formula & space group & functional & result & experiment \\
\hline
YTlGeCl$_{6}$ & #149 & r²SCAN+rVV10 & density-of-states mass of conduction electrons 5.1 mₑ; N$_{C}$ (300 K) 2.9e+20 cm^-3; energy distance from the lowest conduction band to the next 0.10 eV; effective mass of a hole (m*$_{h}$) 2.0 mₑ; hole density-of-states effective mass 1.9 mₑ; hole effective density of states (Nv) at 300 K 6.6e+19 cm^-3 & - \\
Sn$_{4}$Pd$_{4}$La$_{3}$ & #71 & DFT (r2SCAN) & avg. Bader charge (La) 1.46 e; avg. Bader charge (Pd) -1.07 e; avg. Bader charge (Sn) -0.03 e & - \\
PtNiY & #189 & DFT (r2SCAN) & worst-axis ρ$_{0λ}$ 28.8 ×10⁻¹⁶ Ω m² & - \\
CoGe$_{2}$ & #225 & DFT (PBEsol) & calculated density 7.77 g/cm3; decomposition energy ΔE$_{d}$ (compound minus competing phases) 27 meV/atom; density of states at the Fermi energy 0.42 per eV per atom & CoGe2 (face-centered orthorhombic): density 7.5 g/cm³ \\